Calculated properties

Q: What does PBEsol give for Rb3NaLi4O4 [Pm]?
A: The cell volume V is 188.7 Å³, the number of atoms in the cell is 12 and the volume per atom is 15.72 Å³.

Task: estimate the r2SCAN result for Zr₆MoZn₅ [Cmmm, #65].
Answer: volume of the conventional unit cell (24 atoms) 443.0 Å³

Q: What does PBEsol give for TiCr2 [Fd-3m]?
A: The unit cell volume is 311.5 Å³ and the number of atoms in the cell is 24.

Task: estimate the PBEsol result for Ni₂B [I4/mcm, #140].
Answer: volume of the conventional unit cell (Z = 4) 101.9 Å³

Q: What does MS-PBEl give for CaPb2WO6 [C2/m]?
A: The volume of the unit cell (Z = 2) is 293.7 Å³.

Task: estimate the r2SCAN result for CsRbOsO₄ [C2, #5].
Answer: unit cell volume 1126 Å³ and number of formula units Z 6

Q: What does PBEsol give for rock-salt HfC [Fm-3m, #225]?
A: The volume of the unit cell is 98.04 Å³ and the number of formula units Z is 4.

Q: What does PET-MAD-S 1.6 (machine-learned potential) give for NaInF₄ [R-3m, #166]?
A: The unit cell volume (hexagonal axes) is 228.4 Å³ and the number of atoms in the cell is 18.

Q: What does r2SCAN give for Y2Zn3Si [P3m1]?
A: The volume of the unit cell (6 atoms) is 117.4 Å³ and the volume per atom is 19.56 Å³.

Task: estimate the PBEsol result for Al₃BN₂As₂ [Pmm2, #25].
Answer: conventional cell volume (8 atoms) 109.0 Å³

Q: What does r2SCAN give for MnPt₆Ge [P4/mmm, #123]?
A: The conventional cell volume (Z = 1) is 120.8 Å³.

Q: What does BEEF-vdW give for AgInSn [I4mm, #107]?
A: The unit cell volume (Z = 2) is 148.2 Å³.

Q: What does r2SCAN give for ZrPtGa [F-43m, #216]?
A: The unit cell volume (Z = 4) is 239.3 Å³.

Task: estimate the PBEsol result for CaZnC₂O₆ [R-3, #148].
Answer: volume of the unit cell (hexagonal axes) 320.5 Å³ and number of formula units Z 3

Q: What does SevenNet-l3i5 (machine-learned potential) give for SnC [Pnnm, #58]?
A: The conventional cell volume is 140.7 Å³, the number of atoms in the cell is 8 and the volume per atom is 17.58 Å³.

Task: estimate the PBEsol result for K2NaZrOF5 [I4mm].
Answer: conventional cell volume 317.4 Å³, number of formula units Z 2 and volume per atom 15.87 Å³

Task: estimate the r2SCAN result for Ge₂Si₃ [R3m, #160].
Answer: unit-cell volume (hexagonal axes) 632.2 Å³ and number of formula units Z 6

Q: What does r2SCAN give for L21 MnRu₂Sb?
A: The unit cell volume (Z = 4) is 238.9 Å³.

Q: What does r²SCAN+rVV10 give for Bi₂MgS₄ [C2/m, #12]?
A: The cell volume V (14 atoms) is 359.4 Å³ and the volume per atom is 25.67 Å³.

Task: estimate the r²SCAN+rVV10 result for PrSiC₆ [P6/mmm, #191].
Answer: unit-cell volume (Z = 2) 190.9 Å³

Task: estimate the PBEsol result for YScAlN₃ [Imm2, #44].
Answer: unit cell volume 137.3 Å³ and number of formula units Z 2

Q: What does EAM (force field) give for Ti₃Fe₂Pt [P4/mmm, #123] (remark: doubtful: it relaxed to a cell whose proportions differ from the given one's by over 8%)?
A: The unit cell volume (Z = 1) is 88.48 Å³.

Task: estimate the r²SCANh result for LaDyTi₂O₅S₂ [I4mm, #107].
Answer: cell volume V 338.6 Å³ and number of atoms in the cell 22

Task: estimate the HSE06+D3 result for rhombohedral S.
Answer: volume of the conventional unit cell (hexagonal axes, 18 atoms) 468.5 Å³ and volume per atom 26.03 Å³

Task: estimate the r2SCAN result for Ag₂HgGeSeS₃ [Pc, #7].
Answer: volume of the unit cell 382.7 Å³ and number of formula units Z 2

Task: estimate the optB88-vdW result for GaAlN₂ [P3m1, #156].
Answer: unit cell volume 44.92 Å³, number of formula units Z 1 and volume per atom 11.23 Å³

Task: estimate the r2SCAN result for HfWGeSiO₈ [P-1, #2].
Answer: cell volume V 122.0 Å³, number of atoms in the cell 12 and volume per atom 10.17 Å³

Task: estimate the r²SCANh result for Rb4La4Ta6ReSbO28 [P1].
Answer: unit cell volume 668.8 Å³, number of formula units Z 1 and volume per atom 15.20 Å³

Task: estimate the r2SCAN result for WMoRu₂ [Cmmm, #65].
Answer: unit cell volume 117.2 Å³ and number of formula units Z 2

Q: What does vdW-DF3-opt1 give for Ba2Ti2SnO8 [C2/m]?
A: The cell volume V (26 atoms) is 391.8 Å³.

Q: What does r2SCAN give for Rh₃Al₄ [R-3m, #166]?
A: The volume of the unit cell (hexagonal axes, 21 atoms) is 306.8 Å³.

Q: What does SevenNet-0 (machine-learned potential) give for Fe₈CuNi₃ [P-3m1, #164]?
A: The unit cell volume (12 atoms) is 139.4 Å³.